Calculated properties

When Ag<sub>5</sub>Te<sub>2</sub>Se<sub>2</sub> (C2/m) is calculated with r²SCAN+rVV10, the plasma frequency is 2.42 eV, the rms Fermi velocity is 4.14 ×10⁵ m/s, the resistivity times mean free path is 38.2 ×10⁻¹⁶ Ω m², the lowest plasma frequency is 1.25 eV, the highest plasma frequency is 3.01 eV and the resistivity times mean free path along best axis is 22.5 ×10⁻¹⁶ Ω m².

When Ir<sub>2</sub>Ge<sub>3</sub> (R-3c) is calculated with r²SCAN, the plasma frequency is 3.34 eV, the rms Fermi velocity is 3.33 ×10⁵ m/s, the resistivity times mean free path is 17.9 ×10⁻¹⁶ Ω m², the lowest plasma frequency is 2.66 eV, the highest plasma frequency is 3.64 eV and the resistivity times mean free path along best axis is 16.2 ×10⁻¹⁶ Ω m².

When Sc<sub>2</sub>MnPd<sub>5</sub> (Pbam) is calculated with r²SCAN, the plasma frequency is 2.74 eV, the rms Fermi velocity is 3.33 ×10⁵ m/s, the resistivity times mean free path is 28.5 ×10⁻¹⁶ Ω m², the lowest plasma frequency is 2.50 eV, the highest plasma frequency is 2.93 eV and the resistivity times mean free path along best axis is 24.5 ×10⁻¹⁶ Ω m².

When Ra<sub>2</sub>SrRuO<sub>6</sub> (Fm-3m) is calculated with r²SCAN, the plasma frequency is 0.74 eV, the rms Fermi velocity is 0.87 ×10⁵ m/s and the resistivity times mean free path is 91.3 ×10⁻¹⁶ Ω m².

When K<sub>2</sub>Cr<sub>2</sub>TiTe<sub>6</sub> (C2/m) is calculated with r²SCAN+rVV10, the plasma frequency is 0.39 eV, the rms Fermi velocity is 1.81 ×10⁵ m/s, the resistivity times mean free path is 751 ×10⁻¹⁶ Ω m², the lowest plasma frequency is 0.05 eV, the highest plasma frequency is 0.49 eV and the resistivity times mean free path along best axis is 497 ×10⁻¹⁶ Ω m².

When Sr<sub>4</sub>Nb<sub>3</sub>MoO<sub>12</sub> (Im-3m) is calculated with r²SCAN+U, the plasma frequency is 2.40 eV, the rms Fermi velocity is 3.83 ×10⁵ m/s, the resistivity times mean free path is 34.6 ×10⁻¹⁶ Ω m² and the spin polarisation of current is -100 %.

When Mg5Hf3 (P4/mmm) is calculated with r²SCAN, the plasma frequency is 3.92 eV, the rms Fermi velocity is 4.29 ×10⁵ m/s, the resistivity times mean free path is 17.0 ×10⁻¹⁶ Ω m², the lowest plasma frequency is 3.25 eV, the highest plasma frequency is 4.22 eV and the resistivity times mean free path along best axis is 16.0 ×10⁻¹⁶ Ω m².

When Rh<sub>6</sub>Zn<sub>5</sub>Ga (Cmmm) is calculated with r²SCAN, the plasma frequency is 6.56 eV, the rms Fermi velocity is 7.50 ×10⁵ m/s, the resistivity times mean free path is 8.90 ×10⁻¹⁶ Ω m², the lowest plasma frequency is 6.42 eV, the highest plasma frequency is 6.75 eV and the resistivity times mean free path along best axis is 8.50 ×10⁻¹⁶ Ω m².

We ran r²SCAN on MgAuAl (P-62m) and found that its plasma frequency is 6.23 eV, its rms Fermi velocity is 8.78 ×10⁵ m/s, its resistivity times mean free path is 11.9 ×10⁻¹⁶ Ω m², its lowest plasma frequency is 6.22 eV, its highest plasma frequency is 6.23 eV and its resistivity times mean free path along best axis is 11.5 ×10⁻¹⁶ Ω m².

We ran r²SCAN on TiNbZn<sub>6</sub> (P4/mmm) and found that its plasma frequency is 2.75 eV, its rms Fermi velocity is 3.25 ×10⁵ m/s, its resistivity times mean free path is 23.1 ×10⁻¹⁶ Ω m², its lowest plasma frequency is 2.73 eV, its highest plasma frequency is 2.80 eV and its resistivity times mean free path along best axis is 22.8 ×10⁻¹⁶ Ω m².

When Pd<sub>8</sub>Ga<sub>2</sub>S (C2/m) is calculated with r²SCAN, the plasma frequency is 3.47 eV, the rms Fermi velocity is 4.19 ×10⁵ m/s, the resistivity times mean free path is 18.8 ×10⁻¹⁶ Ω m², the lowest plasma frequency is 2.61 eV, the highest plasma frequency is 4.48 eV and the resistivity times mean free path along best axis is 12.3 ×10⁻¹⁶ Ω m².

When Zr<sub>6</sub>TiZn<sub>5</sub> (Cmmm) is calculated with r²SCAN, the plasma frequency is 1.84 eV, the rms Fermi velocity is 2.05 ×10⁵ m/s, the resistivity times mean free path is 32.1 ×10⁻¹⁶ Ω m², the lowest plasma frequency is 1.72 eV, the highest plasma frequency is 1.95 eV and the resistivity times mean free path along best axis is 29.2 ×10⁻¹⁶ Ω m².

When Nb<sub>4</sub>C<sub>2</sub>AsP (P-6m2) is calculated with r²SCAN, the plasma frequency is 5.07 eV, the rms Fermi velocity is 6.24 ×10⁵ m/s, the resistivity times mean free path is 12.5 ×10⁻¹⁶ Ω m², the lowest plasma frequency is 4.88 eV, the highest plasma frequency is 5.44 eV and the resistivity times mean free path along best axis is 11.5 ×10⁻¹⁶ Ω m².

When BaPd<sub>2</sub>In<sub>3</sub> (Cmcm) is calculated with r²SCAN, the plasma frequency is 3.47 eV, the rms Fermi velocity is 4.61 ×10⁵ m/s, the resistivity times mean free path is 20.5 ×10⁻¹⁶ Ω m², the lowest plasma frequency is 3.36 eV, the highest plasma frequency is 3.65 eV and the resistivity times mean free path along best axis is 18.7 ×10⁻¹⁶ Ω m².

When MgPd<sub>4</sub>Pt<sub>2</sub> (C2/m) is calculated with r²SCAN, the plasma frequency is 3.45 eV, the rms Fermi velocity is 2.51 ×10⁵ m/s, the resistivity times mean free path is 12.4 ×10⁻¹⁶ Ω m², the lowest plasma frequency is 3.11 eV, the highest plasma frequency is 3.80 eV and the resistivity times mean free path along best axis is 9.74 ×10⁻¹⁶ Ω m².

We ran r²SCAN on Cu15Si4-type Li<sub>15</sub>Ge<sub>4</sub> and found that its plasma frequency is 1.65 eV, its rms Fermi velocity is 2.18 ×10⁵ m/s and its resistivity times mean free path is 44.7 ×10⁻¹⁶ Ω m².

We ran r²SCAN on HfGe (Pnma) and found that its plasma frequency is 2.56 eV, its rms Fermi velocity is 5.26 ×10⁵ m/s, its resistivity times mean free path is 41.4 ×10⁻¹⁶ Ω m², its lowest plasma frequency is 2.44 eV, its highest plasma frequency is 2.66 eV and its resistivity times mean free path along best axis is 38.4 ×10⁻¹⁶ Ω m².

When Ca<sub>2</sub>Cu<sub>3</sub>InGa<sub>4</sub> (P-4m2) is calculated with r²SCAN, the plasma frequency is 5.87 eV, the rms Fermi velocity is 8.09 ×10⁵ m/s, the resistivity times mean free path is 11.8 ×10⁻¹⁶ Ω m², the lowest plasma frequency is 5.10 eV, the highest plasma frequency is 6.22 eV and the resistivity times mean free path along best axis is 10.2 ×10⁻¹⁶ Ω m².

When TiRh<sub>6</sub>Al<sub>5</sub> (Cmmm) is calculated with r²SCAN, the plasma frequency is 3.52 eV, the rms Fermi velocity is 4.09 ×10⁵ m/s, the resistivity times mean free path is 17.9 ×10⁻¹⁶ Ω m², the lowest plasma frequency is 3.30 eV, the highest plasma frequency is 3.63 eV and the resistivity times mean free path along best axis is 16.2 ×10⁻¹⁶ Ω m².

We ran r²SCAN on Mg5In (Cm) and found that its plasma frequency is 6.67 eV, its rms Fermi velocity is 10.3 ×10⁵ m/s, its resistivity times mean free path is 12.2 ×10⁻¹⁶ Ω m², its lowest plasma frequency is 6.25 eV, its highest plasma frequency is 7.15 eV and its resistivity times mean free path along best axis is 10.8 ×10⁻¹⁶ Ω m².

When Ca3Cu7Si4 (C2/m) is calculated with r²SCAN, the plasma frequency is 3.78 eV, the rms Fermi velocity is 5.57 ×10⁵ m/s, the resistivity times mean free path is 20.6 ×10⁻¹⁶ Ω m², the lowest plasma frequency is 2.59 eV, the highest plasma frequency is 5.05 eV and the resistivity times mean free path along best axis is 12.0 ×10⁻¹⁶ Ω m².

When PdCu<sub>6</sub>Zn<sub>2</sub> (Immm) is calculated with r²SCAN, the plasma frequency is 7.15 eV, the rms Fermi velocity is 9.01 ×10⁵ m/s, the resistivity times mean free path is 9.09 ×10⁻¹⁶ Ω m², the lowest plasma frequency is 6.88 eV, the highest plasma frequency is 7.36 eV and the resistivity times mean free path along best axis is 8.81 ×10⁻¹⁶ Ω m².

We ran r²SCAN on SrCa<sub>2</sub>Pt<sub>9</sub> (R-3m) and found that its plasma frequency is 3.57 eV, its rms Fermi velocity is 4.42 ×10⁵ m/s, its resistivity times mean free path is 18.6 ×10⁻¹⁶ Ω m², its lowest plasma frequency is 2.27 eV, its highest plasma frequency is 4.07 eV and its resistivity times mean free path along best axis is 14.7 ×10⁻¹⁶ Ω m².

We ran r²SCAN+rVV10 on CeAuSb<sub>2</sub> (P4/nmm) and found that its plasma frequency is 3.70 eV, its rms Fermi velocity is 5.30 ×10⁵ m/s, its resistivity times mean free path is 22.3 ×10⁻¹⁶ Ω m², its lowest plasma frequency is 1.53 eV, its highest plasma frequency is 4.40 eV and its resistivity times mean free path along best axis is 16.4 ×10⁻¹⁶ Ω m².